Calculated properties

1T-silicon ditelluride (space group P$\bar{3}$m1) (-1% uniaxial strain along [11-20]) was studied in r2SCAN+D3(BJ), where its lowest q = 0 optical phonon frequency ν$_{opt}$ (minus sign if imaginary) equals 82.24 1/cm.
Zr$_{7}$In$_{3}$N$_{2}$ (space group Cmmm) was studied in r²SCAN, where its nearest-neighbour bond length d(Zr–N) equals 2.21 Å and its nearest-neighbour bond length d(Zr–In) equals 3.13 Å.
GaCrSnO$_{6}$ (101) (space group P4$_{2}$nm) (terminated by O over Cr) was studied in r²SCAN, where its electron work function equals 6.81 eV.
Within r2SCAN+SOC, valence-band holes in K$_{4}$UO$_{5}$ (space group P$\bar{1}$) (remark: The holes are so heavy that they may hop rather than move in bands, which the calculation assumes) is found to have a thermoelectric power at 900 K and a carrier density of 1e+18 cm⁻³ of 823 uV/K, a thermoelectric power at 900 K and a carrier density of 1e+19 cm⁻³ of 625 uV/K, a thermoelectric power at 900 K and a carrier density of 1e+20 cm⁻³ of 426 uV/K and a thermoelectric power at 900 K and a carrier density of 1e+21 cm⁻³ of 224 uV/K.